[r²SCAN] Nb2AlSb3 in P-4m2: ε′(633 nm) = 16, optical dielectric constant (imaginary part, 633 nm) = 17
[r²SCAN] HfRh₂IrB in P4/mmm: ε′(633 nm) = 11, optical dielectric constant (imaginary part, 633 nm) = 13
[r²SCAN] TmWC2 in Pnma: ε′(633 nm) = 6.9, optical dielectric constant (imaginary part, 633 nm) = 19
[r²SCAN] Rh₂ZnB₂ in I4/mmm: ε′(633 nm) = 11, optical dielectric constant (imaginary part, 633 nm) = 13